{"compound": "BiInNb₂Rh₂", "space_group": "I4̄2d", "method": "DFT (r2SCAN)", "ratio of bulk modulus to shear modulus": 2.67, "speed of sound (longitudinal) [km s⁻¹]": 4.89, "transverse speed of sound [km s⁻¹]": 2.44, "average acoustic velocity [km s⁻¹]": 2.74, "Debye temperature (ΘD) [K]": 300, "κph,min [W/(m·K)]": 0.74}
{"compound": "AlCuGaLa", "space_group": "R3m", "method": "DFT (r2SCAN)", "incompressibility [GPa]": 75}
{"compound": "OsP₂(101) grown on KF(100)", "method": "r²SCAN+rVV10", "work of separation W_sep [J m⁻²]": 0.40, "shortest interatomic distance across the interface [Å]": 2.16, "interfacial dipole [eV]": 1.81}
{"compound": "Ba₃O₉Ru₂Zn", "space_group": "P3̄m1", "method": "DFT (r2SCAN)", "band-gap shift per unit pressure [meV/GPa]": -5.5, "calculated slope of Eg versus the natural logarithm of volume [eV]": 0.83, "calculated change in the smallest direct energy gap per unit volumetric strain [eV]": 0.64, "fractional change in magnetic moment per fractional change in volume": 0.39, "inverse volume compressibility [GPa]": 150}